Calculated properties

Q: What does r²SCAN+rVV10 with HSE06 band edges give for cubic Rb2TeCl6(111) with an orthorhombic Mo2C(101) overlayer (remark: this method failed a lab check: a barrier's change between two metals on one substrate)?
A: The n-SBH is 1.14 eV and the p-SBH is 1.93 eV.

Q: What does r²SCAN with HSE06 band edges give for Au2Pb on Si(111) (remark: this method failed its lab check)?
A: The n-SBH is 0.74 eV and the p-SBH is 0.38 eV.

Task: estimate the r²SCAN+rVV10 with HSE06 band edges result for hexagonal Si3N4(0001) with a fcc Co(111) overlayer (remark: this method failed a lab check: a barrier's change between two metals on one substrate).
Answer: n-SBH 4.27 eV and p-SBH 1.52 eV

Task: estimate the r²SCAN+rVV10 with HSE06 band edges result for P63/mmc Nd(0001) on R-3m Sr3P2O8(0001) (remark: this method failed a lab check: a barrier's change between two metals on one substrate; 4f levels left out).
Answer: n-SBH 2.26 eV and p-SBH 5.28 eV

Q: What does r²SCAN with HSE06 band edges give for TiIr3 on ZnO(000-1) (remark: this method failed its lab check)?
A: The n-SBH is 0.56 eV and the p-SBH is 1.94 eV.

Task: estimate the r²SCAN+rVV10 with HSE06 band edges result for InSe(0001) (P-6m2) with a hexagonal ZrB2(0001) overlayer (remark: this method failed a lab check: a barrier's change between two metals on one substrate).
Answer: n-SBH 0.51 eV and p-SBH 0.59 eV

Task: estimate the r²SCAN with HSE06 band edges result for ZrB12 on top of GaN(10-10) (remark: this method failed its lab check).
Answer: n-SBH 0.55 eV and p-SBH 2.61 eV

Task: estimate the r²SCAN+rVV10 with HSE06 band edges result for Cu(111) on Al2O3(100) (β-gallia structure).
Answer: n-SBH 2.88 eV
When Cu on Al2O3 (amorphous) is measured, the Schottky barrier for electrons is 3.6 eV (ALD film on (100) Si, not crystallized, internal photoemission).

Task: estimate the r²SCAN+rVV10 with HSE06 band edges result for monolayer PdSe2 on NbSe2 (remark: this method failed a lab check: a barrier's change between two contacts, against spectra).
Answer: n-SBH 1.679 eV and p-SBH 0.566 eV

Q: What does r²SCAN with HSE06 band edges give for Er3Si5 on top of Si(100), with interfacial In (remark: this method failed its lab check; 4f levels left out)?
A: The n-SBH is 0.19 eV and the p-SBH is 0.93 eV.

Q: What does r²SCAN with HSE06 band edges give for ErSi on Si(001), with segregated N (remark: this method failed its lab check; 4f levels left out)?
A: The n-SBH is 0.39 eV and the p-SBH is 0.73 eV.

Task: estimate the r²SCAN+rVV10 with HSE06 band edges result for R3m NiS(10-11) on R-3m CaGa2As2(10-14) (remark: this method failed a lab check: a barrier's change between two metals on one substrate).
Answer: n-SBH 1.10 eV and p-SBH -0.699 eV

Q: What does r²SCAN+rVV10 with HSE06 band edges give for trigonal GeO2(10-10) with a hexagonal TaSi2(0001) overlayer (remark: this method failed a lab check: a barrier's change between two metals on one substrate)?
A: The n-SBH is 1.25 eV and the p-SBH is 4.18 eV.

Q: What does r²SCAN+rVV10 with HSE06 band edges give for triclinic Te3SeO8(001) with a fcc Au(111) overlayer (remark: this method failed a lab check: a barrier's change between two metals on one substrate)?
A: The n-SBH is 1.62 eV and the p-SBH is 2.30 eV.

Q: What does r²SCAN with hybrid band edges give for an a-Sc0.6Y0.4O1.5/4H-SiC gate stack (remark: a learned potential made the glass; this method failed a lab check: barrier for electrons)?
A: The conduction band discontinuity (insulator relative to the semiconductor) is 0.366 eV.

Task: estimate the r²SCAN+rVV10 with HSE06 band edges result for orthorhombic Ag2GeS3(100) with a monoclinic TaSe3(10-2) overlayer (remark: this method failed a lab check: a barrier's change between two metals on one substrate).
Answer: n-SBH 0.80 eV and p-SBH 0.82 eV

Q: What does r²SCAN+rVV10 with HSE06 band edges give for monolayer ZrNCl on a TiN(100) electrode (remark: this method failed a lab check: a barrier's change between two contacts, against spectra)?
A: The n-SBH is -0.0135 eV and the p-SBH is 2.89 eV.

Q: What does r²SCAN+rVV10 with HSE06 band edges give for orthorhombic BaPdS2(110) with a hexagonal AuSn(10-10) overlayer (remark: this method failed a lab check: a barrier's change between two metals on one substrate)?
A: The n-SBH is 0.22 eV and the p-SBH is 0.99 eV.

Task: estimate the r²SCAN+rVV10 with HSE06 band edges result for cubic Ba2MgWO6(110) with an α-Al(100) overlayer, fit 4 (remark: this method failed a lab check: a barrier's change between two metals on one substrate).
Answer: n-SBH 0.175 eV and p-SBH 4.11 eV

Q: What does r²SCAN with hybrid band edges give for an a-AlO1.09N0.27/InGaAs2 gate stack (remark: a learned potential made the glass; this method failed its lab check)?
A: The conduction band discontinuity (insulator relative to the semiconductor) is 2.731 eV and the valence band discontinuity (barrier for holes) is 2.672 eV.

Q: What does r²SCAN with HSE06 band edges give for Ti3Cu4 on top of AlSb(110) (remark: this method failed its lab check)?
A: The n-SBH is 0.73 eV and the p-SBH is 0.84 eV.

Task: estimate the r²SCAN+rVV10 with HSE06 band edges result for rhombohedral KLaTe2(11-20) with a cubic YP(100) overlayer, fit 2 (remark: this method failed a lab check: a barrier's change between two metals on one substrate).
Answer: n-SBH 1.02 eV and p-SBH 0.941 eV

Q: What does r²SCAN with HSE06 band edges give for HfPt3 on c-BN(001) (remark: this method failed its lab check)?
A: The n-SBH is 3.29 eV and the p-SBH is 2.49 eV.

Task: estimate the r²SCAN+rVV10 with HSE06 band edges result for SiC(11−20) (4H structure) covered by CoAl(110).
Answer: n-SBH 1.46 eV